crystal, symmetry, theory, g(EF) [per eV per atom]
tetragonal Co2FeGa, "P4/mmm, no. 123", r2SCAN, 0.25
tetragonal Ba2YO4, "I4/mmm, no. 139", r2SCAN, 0.56
hexagonal LaPdPtGa, "P-6m2, no. 187", r2SCAN, 0.45
rhombohedral Ba2RuPdGa6, "R-3m, no. 166", r2SCAN, 0.38
Na3Sc2PaTe6, C2/m, r2SCAN+rVV10, 0.55
Ta2Al5Ge5, Cmcm, r2SCAN, 0.19
tetragonal Ti8Sb, "I4/mmm, no. 139", r2SCAN, 1.11
hexagonal La3MnAl3Ge2, "P-62m, no. 189", r2SCAN, 0.43
HfZrNiCu, Amm2, r2SCAN, 0.73
cementite (triiron carbide), "Pnma, no. 62", r2SCAN, 0.59
Y2Ag2Al, Immm, r2SCAN, 0.70
tetragonal La2Rh4Sn3Ge, "P-4m2, no. 115", r2SCAN, 0.60
monoclinic BaPtBr5, "C2/c, no. 15", r2SCAN+rVV10, 0.030
monoclinic VPd6Cu2, "C2/m, no. 12", r2SCAN, 0.65
La2Pd4CuSb3, P-4m2, r2SCAN, 0.34
rhombohedral Mg2CuAu4Sn, "R-3m, no. 166", r2SCAN, 0.27